## CuYF₆ in R3̄, No. 148
r2SCAN meta-GGA results
elastic stiffness constant C15: -12.1 GPa